First-principles data

formula, symmetry, method, remark, result
TiRh4Zn2Al intermetallic, "P4/mmm, tetragonal", r²SCAN, -, ΔE_hull 0.0 meV/atom; crystal binding energy relative to isolated atoms 4.99 eV per atom; DOS at the Fermi level 0.21 per eV per atom; γ_band 4.00 mJ/(mol K²); theoretical density 9.49 g/cm^3
Sr2MgPt2Sn3 intermetallic, "Cm, monoclinic", r²SCAN, -, ΔE_hull 24 meV/atom; crystal binding energy relative to isolated atoms 4.11 eV per atom; DOS at the Fermi level 0.36 per eV per atom; γ_band 6.80 mJ/(mol K²); theoretical density 7.99 g/cm^3; formation energy with SOC -0.790 eV per atom
Ca2Pt2Zn intermetallic, "C2/c, monoclinic", r²SCAN, -, ΔE_hull 8 meV/atom; crystal binding energy relative to isolated atoms 4.34 eV per atom; DOS at the Fermi level 0.34 per eV per atom; γ_band 4.00 mJ/(mol K²); theoretical density 8.44 g/cm^3; formation energy with SOC -0.915 eV per atom
TmPdZn intermetallic, "P-62m, hexagonal", r²SCAN, -, ΔE_hull 15 meV/atom; DOS at the Fermi level 0.66 per eV per atom; γ_band 4.65 mJ/(mol K²); theoretical density 10.07 g/cm^3
Ca3Au9Ga2 intermetallic, "Pnnm, orthorhombic", r²SCAN, -, ΔE_hull 5 meV/atom; crystal binding energy relative to isolated atoms 3.66 eV per atom; DOS at the Fermi level 0.33 per eV per atom; γ_band 10.8 mJ/(mol K²); theoretical density 11.79 g/cm^3; formation energy with SOC -0.617 eV per atom
TbCuGe, P63mc, r²SCAN, -, ΔE_hull 0.0 meV/atom; DOS at the Fermi level 0.22 per eV per atom; γ_band 1.53 mJ/(mol K²); theoretical density 8.56 g/cm^3
Sc4FePt3, P4/mmm, r²SCAN, -, ΔE_hull 78 meV/atom; crystal binding energy relative to isolated atoms 5.70 eV per atom; DOS at the Fermi level 0.68 per eV per atom; γ_band 12.88 mJ/(mol K²); theoretical density 9.80 g/cm^3; formation energy with SOC -0.957 eV per atom
yttrium vanadium boride YVB4, "P6/mmm, hexagonal", r²SCAN, -, ΔE_hull 58 meV/atom; crystal binding energy relative to isolated atoms 6.30 eV per atom; DOS at the Fermi level 0.21 per eV per atom; γ_band 3.00 mJ/(mol K²); theoretical density 5.25 g/cm^3
TmIrSn, P-62m, r²SCAN, 4f levels left out, ΔE_hull 0.0 meV/atom; DOS at the Fermi level 0.59 per eV per atom; γ_band 4.14 mJ/(mol K²); theoretical density 13.01 g/cm^3; formation energy with SOC -0.948 eV per atom
LaIr2Al3 intermetallic, "C2/m, monoclinic", r²SCAN, -, ΔE_hull 46 meV/atom; crystal binding energy relative to isolated atoms 5.72 eV per atom; DOS at the Fermi level 0.47 per eV per atom; γ_band 6.60 mJ/(mol K²); theoretical density 9.06 g/cm^3; formation energy with SOC -0.881 eV per atom
Pd5Zn2In intermetallic, "Pbam, orthorhombic", r²SCAN, -, ΔE_hull 50 meV/atom; crystal binding energy relative to isolated atoms 3.75 eV per atom; DOS at the Fermi level 0.25 per eV per atom; γ_band 4.72 mJ/(mol K²); theoretical density 10.65 g/cm^3
Y2Pd4InGa3 intermetallic, "P-4m2, tetragonal", r²SCAN, -, ΔE_hull 34 meV/atom; crystal binding energy relative to isolated atoms 4.36 eV per atom; DOS at the Fermi level 0.56 per eV per atom; γ_band 13.3 mJ/(mol K²); theoretical density 8.13 g/cm^3
LaRuAl intermetallic, "Pnma, orthorhombic", r²SCAN, -, ΔE_hull 66 meV/atom; crystal binding energy relative to isolated atoms 5.11 eV per atom; DOS at the Fermi level 0.56 per eV per atom; γ_band 3.96 mJ/(mol K²); theoretical density 7.15 g/cm^3
barium copper bismuth antimonide BaCu2BiSb, "P4/nmm, tetragonal", r²SCAN+rVV10, -, ΔE_hull 23 meV/atom; crystal binding energy relative to isolated atoms 3.67 eV per atom; DOS at the Fermi level 0.31 per eV per atom; γ_band 3.70 mJ/(mol K²); theoretical density 8.17 g/cm^3; formation energy with SOC -0.486 eV per atom
Ba2Au3Ga intermetallic, "Fmmm, orthorhombic", r²SCAN, -, ΔE_hull 44 meV/atom; crystal binding energy relative to isolated atoms 3.60 eV per atom; DOS at the Fermi level 0.66 per eV per atom; γ_band 9.30 mJ/(mol K²); theoretical density 9.12 g/cm^3; formation energy with SOC -0.734 eV per atom
Sr3Pt7Al2 intermetallic, "R-3m, rhombohedral", r²SCAN, -, ΔE_hull 0.0 meV/atom; crystal binding energy relative to isolated atoms 5.40 eV per atom; DOS at the Fermi level 0.39 per eV per atom; γ_band 11.2 mJ/(mol K²); theoretical density 12.11 g/cm^3; formation energy with SOC -1.001 eV per atom